monoclinic HfGeS3 in P2_1/m by r2SCAN+rVV10 -> interchain binding energy 314 meV/Å
ZrSnSe3 in P21/m by rev-vdW-DF2 -> interchain binding energy 314 meV/Å